[r2SCAN] MgSc₂Hf (Cmmm): unit cell volume = 187.3 Å³, number of formula units Z = 2
[HSE06+D3(BJ)] C₁₈H₁₂N₂Se₂ (P-1) (remark: doubtful: it relaxed to a cell whose proportions differ from the given one's by over 8%): unit cell volume = 366.5 Å³, number of formula units Z = 1
[r2SCAN] Y₂PdPt₃In₂ (P3m1): unit cell volume (Z = 1) = 161.6 Å³
[r2SCAN] Ti7Mn8ZnH2 (Cmmm): unit cell volume (36 atoms) = 479.5 Å³, volume per atom = 13.32 Å³
[HSE06] Rb₂MgGeS₄ (I-42m): unit cell volume = 422.5 Å³, number of formula units Z = 2
[PET-MAD-S 1.6 (machine-learned potential)] Pb₂TeSe (P4mm): unit cell volume = 129.1 Å³, number of formula units Z = 1
[r²SCAN+rVV10] Cd4TeSe3 (P-4m2): unit cell volume = 238.9 Å³, number of formula units Z = 1
[HSE06] alpha-CuGaO₂: unit cell volume (hexagonal axes, 12 atoms) = 131.8 Å³, volume per atom = 10.98 Å³
[r²SCAN+rVV10] Ag2Nb3O7F3 (Cc): unit cell volume (60 atoms) = 813.6 Å³, volume per atom = 13.56 Å³
[r2SCAN] Na₂BeGeSe₄ (I-4): unit cell volume (Z = 2) = 387.0 Å³
[SevenNet-0 (machine-learned potential)] TiBiFe2O6 (R3): unit cell volume (hexagonal axes, Z = 3) = 361.6 Å³, volume per atom = 12.05 Å³
[r2SCAN] HfTiNb2Ge2 (I4mm): unit cell volume (12 atoms) = 211.2 Å³